Computed values

SevenNet-l3i5+D3(BJ) (machine-learned potential) run on monoclinic Hf₂La₂O₉Si (C2/m) finished: unit cell volume (56 atoms) = 761.3 Å³